## Ga1 Ge2 Li1 N4 (space group I-4), temperature: 300
Boltzmann equation in r²SCAN results
mean lattice thermal conductivity in r2SCAN at 300 K: 73.4 W/(m K)
lattice thermal conductivity in its worst direction at 300 K by the Boltzmann equation in r2SCAN: 68.49 W/(m K)
ratio of the best direction's lattice thermal conductivity to the worst's at 300 K by the Boltzmann equation in r2SCAN: 1.22
mean width of the phonons, as a share of their frequency, at 300 K by the Boltzmann equation in r2SCAN: 0.33 %
share of the lattice thermal conductivity that is tunnelling between modes at 300 K by the Boltzmann equation in r2SCAN: 0.14 %